Task: estimate the DFT-r2SCAN result for 2H-LiTaS$_{2}$.
Answer: field gradient Vzz (Li) -0.054 ×10²¹ V/m², field gradient's asymmetry (Li) 0.00, quadrupole coupling size (Li) 0.053 MHz, highest NQR line (Li) 0.026 MHz, field gradient Vzz (Ta) -6.55 ×10²¹ V/m² and field gradient's asymmetry (Ta) 0.00

Task: estimate the r2SCAN+rVV10 result for C$_{10}$H$_{8}$CdCl$_{2}$N$_{2}$ in Pban.
Answer: field gradient Vzz (Cl) -6.31 ×10²¹ V/m², field gradient's asymmetry (Cl) 0.01, quadrupole coupling size (Cl) 12.5 MHz and highest NQR line (Cl) 6.23 MHz

Task: estimate the DFT-r2SCAN result for YGaAl$_{2}$ in Cmcm.
Answer: field gradient Vzz (Al) -0.84 ×10²¹ V/m², field gradient's asymmetry (Al) 0.97, quadrupole coupling size (Al) 2.96 MHz and highest NQR line (Al) 0.788 MHz

Q: What does DFT-r2SCAN give for Cu$_{4}$In$_{3}$Sn in Pmm2?
A: The field gradient Vzz (Sn) is 5.87 ×10²¹ V/m² and the field gradient's asymmetry (Sn) is 0.74.

Task: estimate the r2SCAN+rVV10 result for C$_{12}$H$_{12}$Br$_{2}$CdN$_{2}$ in C2/c.
Answer: field gradient Vzz (Br) -13.8 ×10²¹ V/m², field gradient's asymmetry (Br) 0.62, quadrupole coupling size (Br) 103 MHz and highest NQR line (Br) 54.6 MHz

Q: What does DFT-r2SCAN give for RbBaF6 in Pm-3?
A: The field gradient Vzz (Rb) is 0.00 ×10²¹ V/m², the field gradient Vzz (Ba) is 0.00 ×10²¹ V/m², the field gradient Vzz (F) is 25.3 ×10²¹ V/m² and the field gradient's asymmetry (F) is 0.08.

Q: What does DFT-r2SCAN give for Sr$_{2}$AgGa$_{7}$ in P-4m2?
A: The field gradient Vzz (Sr) is -1.99 ×10²¹ V/m², the field gradient's asymmetry (Sr) is 0.85, the quadrupole coupling size (Sr) is 14.7 MHz, the highest NQR line (Sr) is 2.30 MHz, the field gradient Vzz (Ag) is -4.61 ×10²¹ V/m² and the field gradient's asymmetry (Ag) is 0.00.

Q: What does DFT-r2SCAN give for SrMgInGe$_{2}$ in I-4m2?
A: The field gradient Vzz (Sr) is 2.68 ×10²¹ V/m², the field gradient's asymmetry (Sr) is 0.00, the quadrupole coupling size (Sr) is 19.7 MHz, the highest NQR line (Sr) is 3.29 MHz, the field gradient Vzz (Mg) is -0.22 ×10²¹ V/m² and the field gradient's asymmetry (Mg) is 0.00.

Q: What does r2SCAN+rVV10 give for HfS2 in R-3m?
A: The field gradient Vzz (Hf) is -1.12 ×10²¹ V/m², the field gradient's asymmetry (Hf) is 0.00, the quadrupole coupling size (Hf) is 91.7 MHz, the highest NQR line (Hf) is 19.6 MHz, the field gradient Vzz (S) is -0.51 ×10²¹ V/m² and the field gradient's asymmetry (S) is 0.00.

Task: estimate the r2SCAN+rVV10 result for RbAgPdCl$_{6}$ in P312.
Answer: field gradient Vzz (Cl) 26.4 ×10²¹ V/m², field gradient's asymmetry (Cl) 0.26, quadrupole coupling size (Cl) 52.1 MHz and highest NQR line (Cl) 26.3 MHz

Q: What does DFT-r2SCAN give for Ba$_{2}$Ag$_{4}$Sn$_{3}$Sb in P-4m2?
A: The field gradient Vzz (Ba) is 2.19 ×10²¹ V/m², the field gradient's asymmetry (Ba) is 0.60, the quadrupole coupling size (Ba) is 12.5 MHz, the highest NQR line (Ba) is 6.61 MHz, the field gradient Vzz (Sb) is -18.6 ×10²¹ V/m² and the field gradient's asymmetry (Sb) is 0.00.

Task: estimate the DFT-r2SCAN result for La$_{3}$CuAg$_{2}$ in P4/mmm.
Answer: field gradient Vzz (Cu) 0.35 ×10²¹ V/m², field gradient's asymmetry (Cu) 0.00, quadrupole coupling size (Cu) 1.87 MHz, highest NQR line (Cu) 0.933 MHz, field gradient Vzz (Ag) -0.38 ×10²¹ V/m² and field gradient's asymmetry (Ag) 0.00

Task: estimate the DFT-r2SCAN result for Nb6PdPt in I4/mmm.
Answer: field gradient Vzz (Pd) -7.16 ×10²¹ V/m², field gradient's asymmetry (Pd) 0.00, quadrupole coupling size (Pd) 114 MHz and highest NQR line (Pd) 34.3 MHz

Task: estimate the DFT-r2SCAN result for Sr$_{3}$TiGe$_{2}$O$_{9}$ in P-3m1.
Answer: field gradient Vzz (Ti) -0.03 ×10²¹ V/m², field gradient's asymmetry (Ti) 0.00, quadrupole coupling size (Ti) 0.177 MHz, highest NQR line (Ti) 0.038 MHz, field gradient Vzz (Ge) 0.21 ×10²¹ V/m² and field gradient's asymmetry (Ge) 0.00

Q: What does r2SCAN+rVV10 give for CsTlCaCl$_{6}$ in P312?
A: The field gradient Vzz (Ca) is 0.39 ×10²¹ V/m², the field gradient's asymmetry (Ca) is 0.00, the quadrupole coupling size (Ca) is 0.384 MHz, the highest NQR line (Ca) is 0.082 MHz, the field gradient Vzz (Cl) is 12.3 ×10²¹ V/m² and the field gradient's asymmetry (Cl) is 0.32.

Task: estimate the DFT-r2SCAN result for MgAg$_{2}$Zn$_{2}$ in P4/mbm.
Answer: field gradient Vzz (Zn) -2.82 ×10²¹ V/m², field gradient's asymmetry (Zn) 0.39, quadrupole coupling size (Zn) 8.33 MHz and highest NQR line (Zn) 2.43 MHz